{"formula": "tantalum triselenide", "sg": "P21/m", "xc": "r2SCAN+rVV10", "elastic constant C44 [GPa]": 36.7, "elastic constant C55 [GPa]": 26.0, "elastic constant C66 [GPa]": 19.7, "elastic constant C15 [GPa]": 3.1, "elastic constant C25 [GPa]": 5.2, "elastic constant C35 [GPa]": 15.9}
{"formula": "Ga2TeSeS", "sg": "Cc", "xc": "r2SCAN+rVV10", "centroid of the occupied Te 5p PDOS (E_VBM = 0) [eV]": -2.77, "per-atom electron population of the occupied Se(4p) states": 4.5, "centroid of the occupied Se 4p PDOS (E_VBM = 0) [eV]": -2.28, "per-atom electron population of the occupied S(3p) states": 4.5, "centroid of the occupied S 3p PDOS (E_VBM = 0) [eV]": -3.61}
{"formula": "LaScMgSn2", "sg": "I-4m2", "xc": "DFT (r2SCAN)", "DOS(EF) (with SOC) [per eV per atom]": 0.37}
{"formula": "Be3TaN3", "sg": "P-6m2", "xc": "DFT (r2SCAN)", "mass per unit volume [g/cm^3]": 7.51, "energy above the convex hull of competing phases [meV atom⁻¹]": 39, "cohesive energy [eV atom⁻¹]": 6.04}
{"formula": "BiTeI/BiTeCl bilayer", "xc": "r2SCAN+rVV10", "binding energy Eb [meV/Å²]": 9.18, "interlayer distance d [Å]": 3.482}
{"formula": "CoFe2B2", "sg": "P4/mbm", "xc": "PET-OMat-S (machine-learned potential)", "lowest zone-centre optic mode frequency (negative when imaginary) [cm^-1]": 168.3}
{"formula": "GaZn4Rh5", "sg": "P4/mmm", "xc": "DFT (r2SCAN)", "N(EF) [per eV per atom]": 0.38}
{"formula": "C5H4O3", "sg": "P21/c", "xc": "r2SCAN+rVV10", "electron effective mass along the b axis [m_0]": 4.9, "conduction-band effective mass at 17° from the c axis [m_0]": 5.4, "electron effective mass m* along a direction tilted 17° from the reciprocal axis a* [m_0]": 13}